Y3CuO5 in P21/m; r2SCAN; volume of the unit cell (72 atoms): 1028 Å³
H4SnNI3 in R3, No. 146; LAK; unit cell volume (hexagonal axes): 785.3 Å³; number of atoms in the cell: 27
Ga3CrO6 in Amm2; r²SCAN+U; conventional cell volume (Z = 8): 840.0 Å³
Ru2CeB in Pnma, No. 62; r2SCAN; volume of the unit cell (16 atoms): 243.8 Å³
CuAg2Mg in I-4m2, No. 119; r2SCAN; unit cell volume (8 atoms): 127.7 Å³
TiCu2Ag2S4 in I-42m, No. 121; PBEsol; conventional cell volume: 342.4 Å³; number of formula units Z: 2
TiO2-II in Pbcn, No. 60; PBEsol; unit cell volume: 122.0 Å³; number of atoms in the cell: 12; volume per atom: 10.17 Å³
Cu2BeGeSe4 in I-42m; r²SCAN+rVV10; cell volume V: 321.1 Å³; number of formula units Z: 2; volume per atom: 20.07 Å³
Sn4S3Se5 in Cm, No. 8; rev-vdW-DF2; unit cell volume: 601.5 Å³; number of atoms in the cell: 24
PtCr3 in Pm-3m, No. 221; LDA; volume of the conventional unit cell: 47.87 Å³; number of formula units Z: 1
rocksalt TiN in Fm-3m, No. 225; LDA; conventional cell volume (Z = 4): 73.18 Å³
Pb2MoZrHf2 in Immm, No. 71; PET-MAD-S 1.6 (machine-learned potential) (remark: doubtful: it relaxed to a cell whose proportions differ from the given one's by over 8%); unit cell volume: 266.2 Å³; number of atoms in the cell: 12
WVC2 in Pmm2; MACE-MPA-0 (machine-learned potential); cell volume V (4 atoms): 39.35 Å³; volume per atom: 9.836 Å³
AgGeSiAs2P in P1, No. 1; PBEsol; unit cell volume (Z = 1): 130.4 Å³; volume per atom: 21.73 Å³
TiZrO4 in P2_1/m, No. 11; SevenNet-l3i5 (machine-learned potential); unit cell volume: 136.4 Å³; number of atoms in the cell: 12
Pd3Co3Fe in Cm, No. 8; PET-OMat-S (machine-learned potential); cell volume (14 atoms): 183.4 Å³